crystal, case, theory, highest power factor over relaxation time (300 K) [×10¹⁰ W/(m K² s)], highest power factor over relaxation time (600 K) [×10¹⁰ W/(m K² s)], highest power factor over relaxation time (900 K) [×10¹⁰ W/(m K² s)]
olivine-type LiMgAsO4, conduction electrons, HSE06 + SOC, 2.9, 8.1, 15